Simulation summary

With PBE+D3, we obtain for S2O7I3Cl3 in P1, triclinic a density of 3.09 g/cc.
With DFT (r2SCAN), we obtain for NaNiF3 in Pnma a density of 4.11 g/cc, an E_hull (compound itself excluded from the hull) of -23 meV atom⁻¹ and a cohesion energy of 4.25 eV/atom.
Calculations on NaSrCo2F7 in Imma, orthorhombic with DFT (r2SCAN) yield a density of 4.11 g/cc, an E_hull (compound itself excluded from the hull) of 18 meV atom⁻¹ and a cohesion energy of 4.59 eV/atom.
Calculations on Ho2ZnTiO6 in P2_1/m, monoclinic with DFT (r2SCAN) yield a density of 7.96 g/cc and an E_hull (compound itself excluded from the hull) of 32 meV atom⁻¹.
With DFT (PBE), we obtain for KPO3 in Cmc2_1, orthorhombic a density of 2.28 g/cc, an E_hull (compound itself excluded from the hull) of 14 meV atom⁻¹ and a cohesion energy of 4.99 eV/atom. In the lab, KPO3 (phase not stated) shows a density of 2.39 g/cm³.
With DFT (r2SCAN), we obtain for RhVO4 in P2/c a density of 5.90 g/cc, an E_hull (compound itself excluded from the hull) of 25 meV atom⁻¹ and a cohesion energy of 5.41 eV/atom.
With DFT (r2SCAN), we obtain for Mg4Rh2Pt in I4/mmm a density of 7.50 g/cc, an E_hull (compound itself excluded from the hull) of 16 meV atom⁻¹, a cohesion energy of 3.93 eV/atom and a total density of states (TDOS) at EF of 0.31 per eV per atom.
Calculations on Fe4O5 in C2/m with r2SCAN+U yield a density of 4.94 g/cc and an E_hull (compound itself excluded from the hull) of 54 meV atom⁻¹.
With DFT (PBE), we obtain for GaSBr in Pca2_1, orthorhombic a density of 3.20 g/cc, an E_hull (compound itself excluded from the hull) of -25 meV atom⁻¹ and a cohesion energy of 3.12 eV/atom.
Calculations on Hg2Zn2(SO4)3 in Cc, monoclinic with r2SCAN+rVV10 yield a density of 5.48 g/cc, an E_hull (compound itself excluded from the hull) of 46 meV atom⁻¹ and a cohesion energy of 3.91 eV/atom.
With HSEsol, we obtain for Ba4As3 in I-43d, cubic a density of 5.41 g/cc and an E_hull (compound itself excluded from the hull) of 77 meV atom⁻¹.
Calculations on CsCl-type ScRu (-1% biaxial strain parallel to (001)) with DFT (PBEsol) yield a density of 7.724 g/cc, an average nearest-neighbor distance of 2.732 Å, a min. Sc–1NN distance of 2.732 Å, a distance from Sc to its farthest first-shell neighbor of 2.732 Å and an out-of-plane strain normal to (001) of 0.857 %. Experiment gives unstrained ScRu (B2, Pm-3m) a density of 7.4 g/cm³.
With DFT (r2SCAN), we obtain for LaAu2Ge2 in I4/mmm, tetragonal (spin-unpolarized) a density of 10.75 g/cc, a cohesion energy of 4.35 eV/atom and a total density of states (TDOS) at EF of 0.27 per eV per atom.
With r2SCAN+D4, we obtain for TaNbSe2Cl2 in P3m1 a density of 6.55 g/cc.
With r2SCAN+rVV10, we obtain for AuMo2S4Cl in Pmm2 a density of 5.62 g/cc, an E_hull (compound itself excluded from the hull) of 51 meV atom⁻¹ and a cohesion energy of 4.47 eV/atom.
Calculations on Be5Te3Se2 in I-4m2, tetragonal with r2SCAN+rVV10 yield a density of 4.82 g/cc, an E_hull (compound itself excluded from the hull) of 34 meV atom⁻¹ and a cohesion energy of 3.86 eV/atom.